First-principles data

Calculations on the rhabdophane-type lanthanum phosphate (112̄0) surface (terminated by a half layer of O, with a half layer of O, a half layer of La₂P₂, a half layer of O, 2 O, a half layer of O and LaP beneath, from the bulk band edges) with HSE yield an E_vac − E_VBM of 8.40 eV.

With r²SCAN, we obtain for CrMn₂CoN in P4/mmm, #123 a lightness (L*) of 76, a CIELAB red-green coordinate a* of -4, a CIELAB yellow-blue coordinate b* of 6 and a CIELAB chroma of 7.

With r²SCAN, we obtain for CsEr2Cu3S5 in Cmcm an average Bader charge of Cs of 0.79 e, an average Bader charge of Er of 1.93 e, an average Bader charge of Cu of 0.46 e and an average Bader charge of S of -1.21 e.

Calculations on HfNb2Ir in F-43m with r²SCAN yield a Hf 5d partial density of states at the Fermi level per eV per Hf atom of 0.38, a Nb 4d partial density of states at the Fermi level per eV per Nb atom of 0.90 and an Ir 5d partial density of states at the Fermi level per eV per Ir atom of 0.58.

Calculations on BaZr(AsO₄)₂ in P3̄, #147 with r²SCAN yield an avg. Bader vol. (Ba) of 25.2 Å³, an avg. Bader vol. (Zr) of 10.0 Å³, an avg. Bader vol. (As) of 7.8 Å³ and an avg. Bader vol. (O) of 17.0 Å³.

Calculations on MnAu₆Zn₁₂ in R3̄, #148 with r²SCAN yield a ρλ product along the least favorable axis of 17.1 ×10⁻¹⁶ Ω m² and a transport spin polarization of 22 %.

With r2SCAN+rVV10, we obtain for B2 uranium monobismuthide a net magnetic moment μ of 1.53 μB per atom.

With HSE, we obtain for the Y₂MgVO₆ (010) surface in P2₁/c, #14 (terminated by 2 O, with Y beneath, from the bulk band edges) an E_vac − E_CBM of 3.46 eV.

Calculations on Tl₂AuI₃Br₂ in P1̄, #2 with GGA-PBEsol yield a calculated electronic band gap of 0.23 eV.

Calculations on ZrP₂ (zirconium diphosphide) in P4/nmm, #129 with r²SCAN yield an average Bader charge of Zr of 1.80 e and an average Bader charge of P of -0.90 e.

With r²SCAN, we obtain for Zr2V3Pt in P63/mmc a net magnetic moment μ of 0.00 μB per atom.

With r²SCAN, we obtain for Y₅Sc in P6̄2m, #189 a modulus of rigidity (G) of 29.2 GPa, a modulus of elasticity in tension of 71.6 GPa, a ν of 0.23, a mass density of 4.21 g/cc, a bulk modulus B of 43.5 GPa and a universal anisotropy index A^U of 0.10.

Calculations on NaTlZnCl₄ in P2₁/m, #11 with r2SCAN+rVV10 shifted to the HSE06 gap yield a n_b(589 nm) of 1.83, a refractive index at 589 nm for light polarized at 8° to a of 1.84 and a principal refractive index at 589 nm (axis nearly normal to the ab plane) of 1.90.

Calculations on Ba₆Gd₂Mo₃O₁₈ in R3̄, #148 with HSE yield a calculated minimum vertical gap between the valence and conduction bands of 3.38 eV.

With r²SCAN, we obtain for L12-ordered Mn₃Ir a net magnetic moment μ of 0.93 μB per atom.

Calculations on a H interstitial defect (Hᵢ) in Sr₉Sn₃O₂ in P3̄m1, #164 with a hydrogen-like model (on r2SCAN's band mass) (remark: a hydrogen-like estimate) yield a donor level below the CBM of 0.00 eV and an ionisation energy of the defect's deepest level with respect to the closer band edge of 0.00 eV.